Computed values

- Sc2RhSi3 (Cm): r²SCAN imaginary part of the interband dielectric function at 0.5 eV 63, imaginary part of the interband dielectric function at 0.75 eV 58, imaginary part of the interband dielectric function at 1 eV 49, imaginary part of the interband dielectric function at 1.25 eV 33, imaginary part of the interband dielectric function at 1.5 eV 25, imaginary part of the interband dielectric function at 2 eV 20
- TiCoPtGa (F$\bar{4}$3m): r²SCAN distance between the nearest cobalt and gallium atoms 2.63 Å, distance between the nearest titanium and cobalt atoms 2.63 Å, distance between the nearest titanium and platinum atoms 2.63 Å
- RaLaCuS$_3$ (Cmcm): HSE computed min. direct gap 2.58 eV, computed band gap including spin-orbit coupling 2.32 eV, computed minimum vertical band gap in the presence of SOC 2.58 eV
- Sc$_3$HfRh$_2$ (Pmc2$_1$): r²SCAN mean Sc Bader volume 12.1 Å³, mean Hf Bader volume 17.6 Å³, mean Rh Bader volume 31.8 Å³
- CaSn2F6 (P-1): r2SCAN+rVV10 Pugh's ratio B/G 1.69, longitudinal acoustic velocity 3.34 km/s, speed of sound (transverse waves) 1.92 km/s, mean sound speed 2.13 km/s, Debye temperature 252 K, minimal lattice thermal conductivity (k$_{min}$) 0.63 W m-1 K-1
- Ba$_3$CaLa$_2$Cu$_6$O$_{13}$ (Cm): r²SCAN formation enthalpy -2.1 eV/atom
- Ga$_4$Sb$_3$As (P$\bar{4}$3m), n-type carriers: r2SCAN+SOC (remark: The undoped crystal's own electrons and holes change the coefficient by 10 μV/K or more up to 10¹⁹ per cm³ at 300 K, up to 10¹⁹ at 600 K and up to 10¹⁹ at 900 K, and the second set's often at heavier doping and lower temperature too. Those values hang on the overlap, and on giving electrons and holes the same relaxation time. r2SCAN can close a real gap. HSE06 gives these bands a gap of 0.27 eV) Seebeck coefficient S at T = 600 K and doping concentration 1e+18 cm⁻³ -13 μV/K, Seebeck coefficient S at T = 600 K and doping concentration 1e+19 cm⁻³ -61 μV/K, Seebeck coefficient S at T = 600 K and doping concentration 1e+20 cm⁻³ -61 μV/K
- RhCuO$_3$ (C2/m): r²SCAN density ρ 6.520 g/cm^3, mean NN distance 1.925 Å, cell length a 5.233 Å, cell parameter along the b axis 8.811 Å, c 5.252 Å, conventional unit cell angle β 115.6 deg
- CuThI (P-3m1): r2SCAN+rVV10 formation enthalpy -0.7 eV/atom
- C$_7$H$_5$BF$_2$O$_3$ (P2$_1$/c): r2SCAN+rVV10 splitting of the top two valence bands 0.00 eV
- Mg$_4$HfPd$_5$ (P4/mmm): r²SCAN orbital-resolved DOS at E$_F$ for Hf 5d (eV⁻¹ per Hf atom) 1.02, orbital-resolved DOS at E$_F$ for Pd 4d (eV⁻¹ per Pd atom) 0.20
- Cl$_3$F (Cmc2$_1$): r2SCAN+rVV10 CBM effective mass 1.50 m_e
- Sr$_5$(BO$_3$)$_3$Cl (C222$_1$): r²SCAN highest infrared-active longitudinal optical mode frequency 1357 1/cm
- La2CoPtC (P4/mmm): r²SCAN spectral reflectance R(λ) at 450 nm 43 %, spectral reflectance R(λ) at 550 nm 50 %, spectral reflectance R(λ) at 633 nm 54 %, spectral reflectance R(λ) at 650 nm 54 %
- Nb$_2$PS$_{10}$ (P2$_1$2$_1$2), vacancy on the P sublattice (V$_{\mathrm{P}}$): r2SCAN+rVV10 with HSE06 band edges (remark: further charges may be stable) 0–0 transition energy for electron capture starting from charge state 0 1.24 eV, relaxation energy E$_{rel}$ (electron capture, initial charge 0) 0.18 eV, mean energy of the phonons coupled to electron capture by a center of charge 0 44 meV, lower-bound Huang-Rhys factor for capture of an electron by the defect with charge 0 4.2, classical energy barrier to non-radiative electron capture by the defect in charge state 0 1.52 eV, luminescence band maximum for radiative capture of an electron by the defect with charge 0 1.06 eV
- Y2ScPd9 (P4/mmm): r²SCAN orbital-resolved DOS at E$_F$ for Y 4d (eV⁻¹ per Y atom) 0.36, orbital-resolved DOS at E$_F$ for Sc 3d (eV⁻¹ per Sc atom) 0.33, orbital-resolved DOS at E$_F$ for Pd 4d (eV⁻¹ per Pd atom) 0.28
- MnCo$_3$ (Fm$\bar{3}$m): r²SCAN V/N 12 Å³/atom
- Li3GaSiO5 (Pna21): r²SCAN static k value 6
- Ca2MnSb2 (Cmc21): r2SCAN+rVV10 rigidity modulus 22.6 GPa, Young's modulus of elasticity 57.0 GPa, lateral contraction ratio ν 0.26, density ρ 4.39 g/cm^3, bulk modulus of elasticity 35.7 GPa, A$_U$ 1.3
- I-42d CuGaSe2(110) on Fd-3m Ge(110): r2SCAN+rVV10 with HSE06 band edges valence band lineup (CuGaSe$_2$ measured from Ge) -0.87 eV; vs lab value: the interface of Ge with CuGaSe2: valence band offset 0.62 eV (in size, amorphous Ge on fractured CuGaSe2, staggered gaps, photoemission)
- MgCdS$_2$ (P3m1): GLLB-SC directional harmonic mean hole mass ⟨1/m$_h$*⟩⁻¹ 0.637 m_e
- Mg$_8$In(211) slab (I4/mmm): r²SCAN surface energy σ 0.7 J m-2
- MgNi$_2$F$_6$ (P$\bar{3}$1m): r2SCAN+U max. phonon frequency 550 1/cm, highest zone-center longitudinal optical phonon frequency 550 1/cm, centroid of the phonon DOS 302 1/cm, Debye temperature θ$_D$ from the average phonon frequency 580 K, widest phononic band gap 0 1/cm, ZPVE 56.2 meV per atom
- Tm$_2$MgSe$_4$ spinel, at T = 300 K: r2SCAN+rVV10 wavenumber below which vibrational modes carry 50% of the heat current 30 1/cm, wavenumber below which vibrational modes carry 90% of the heat current 75 1/cm